| Compound | Symmetry | Case | Theory | ZPL energy for electron capture by the -1 charge state [eV] | Reorganization energy for electron capture by the q = -1 defect [eV] | Average phonon energy for electron capture in charge state -1 [meV] | Lower-bound estimate of the Huang–Rhys parameter S for electron trapping in charge state -1 | Classical electron capture barrier for charge state -1 [eV] | PL band maximum ħω_max for radiative capture of a CBM electron in charge state -1 [eV] |
|---|---|---|---|---|---|---|---|---|---|
| BeN4Si2Zn | I-4 | vacant Be site | r2SCAN with HSE06 band edges | 2.75 | 0.67 | 92 | 7.3 | 1.62 | 2.08 |